DFT results

With r²SCAN, we obtain for Y4MgAuZn2 [R-3m] (remark: metallic, and in good metals electrons carry most of the heat) a ratio of bulk to shear moduli (K/G) of 2.06, a P-wave velocity VP of 4.15 km s⁻¹, a sound velocity vT (shear mode) of 2.26 km s⁻¹, an average acoustic velocity of 2.52 km s⁻¹, a characteristic Debye temperature Θ of 261 K and a minimum lattice thermal conductivity κ_min of 0.58 W m-1 K-1.

With r²SCAN, we obtain for Ba3Sr7In4 [C2/m] (remark: metallic, and in good metals electrons carry most of the heat) a ratio of bulk to shear moduli (K/G) of 2.03, a P-wave velocity VP of 2.60 km s⁻¹, a sound velocity vT (shear mode) of 1.42 km s⁻¹, an average acoustic velocity of 1.58 km s⁻¹, a characteristic Debye temperature Θ of 133 K and a minimum lattice thermal conductivity κ_min of 0.24 W m-1 K-1.